First-principles data

Ti$_{3}$Pt$_{2}$NiAl$_{3}$ (P$\bar{6}$2m, No. 189) by HSE => unit cell volume (9 atoms) 134.9 Å³
La$_{2}$Ni$_{4}$P$_{3}$ (I$\bar{4}$m2, No. 119) by r²SCAN => unit cell volume 293.8 Å³, number of atoms in the cell 18, volume per atom 16.32 Å³
NaEuGa6 (P4/mmm) by GGA-PBE => unit cell volume 162.0 Å³, number of formula units Z 1, volume per atom 20.25 Å³
SrRhAl (P$\bar{6}$m2, No. 187) by r²SCAN => unit cell volume (Z = 1) 72.81 Å³
PbCaTiZrO$_{6}$ (F$\bar{4}$3m, No. 216) by GGA-PBE => unit cell volume 528.9 Å³, number of atoms in the cell 40
SrSm$_{2}$S$_{2}$F$_{4}$ (C2/m, No. 12) by GGA-PBEsol => unit cell volume 304.4 Å³, number of formula units Z 2
ZrHf2SiO8 (Pmmm) by AM05 => unit cell volume (12 atoms) 137.9 Å³
RuPt5 (Cmmm) by HSE => unit cell volume (12 atoms) 177.8 Å³, volume per atom 14.81 Å³
Ni$_{3}$SnN (Pm$\bar{3}$m, No. 221) by MACE-MPA-0 (machine-learned potential) => unit cell volume 59.54 Å³, number of atoms in the cell 5
ScHF (F$\bar{4}$3m, No. 216) by LDA => unit cell volume 121.7 Å³, number of formula units Z 4, volume per atom 10.14 Å³
TiNbGe$_{2}$ (R$\bar{3}$m, No. 166) by GGA-PBE => unit cell volume (hexagonal axes) 213.3 Å³, number of atoms in the cell 12, volume per atom 17.78 Å³
BaAg$_{2}$GeS$_{4}$ (I222, No. 23) by r²SCAN => unit cell volume 382.4 Å³, number of formula units Z 2
BeGaNS (R3m) by r²SCAN => unit cell volume (hexagonal axes) 608.2 Å³, number of atoms in the cell 48
CrWO$_{3}$ (R$\bar{3}$c, No. 167) by PET-OMat-S (machine-learned potential) => unit cell volume (hexagonal axes) 366.5 Å³, number of atoms in the cell 30
LaCdAsO (P4/nmm) by r²SCAN => unit cell volume 166.4 Å³, number of formula units Z 2, volume per atom 20.80 Å³
SnGeO4 (P21/c) by revPBE => unit cell volume 139.6 Å³, number of formula units Z 2
Pb$_{4}$HgS$_{5}$ (R$\bar{3}$m, No. 166) by MACE-MPA-0 (machine-learned potential) => unit cell volume (hexagonal axes) 777.3 Å³, number of atoms in the cell 30
NbTi2SSe5 (P3m1) by rev-vdW-DF2 => unit cell volume (Z = 1) 190.5 Å³, volume per atom 21.17 Å³
Lu$_{3}$Sc$_{3}$In$_{2}$O (Fmm2, No. 42) by r²SCAN => unit cell volume (36 atoms) 779.1 Å³
Ta$_{4}$Co$_{3}$ (P6/mmm, No. 191) by TPSS => unit cell volume (Z = 1) 100.7 Å³
VHf2S3Se3 (P3m1) by r2SCAN+rVV10 => unit cell volume (Z = 1) 201.0 Å³, volume per atom 22.33 Å³
HfTi$_{2}$Zn$_{2}$Al$_{2}$ (P2/m, No. 10) by SevenNet-0 (machine-learned potential) => unit cell volume (Z = 1) 116.0 Å³, volume per atom 16.57 Å³
NiZr (Pm$\bar{3}$m, No. 221) by GGA-PBE => unit cell volume 33.04 Å³, number of formula units Z 1, volume per atom 16.52 Å³
Au$_{3}$In$_{4}$Sn (P4mm, No. 99) by PBE+D3(BJ) => unit cell volume 175.5 Å³, number of formula units Z 1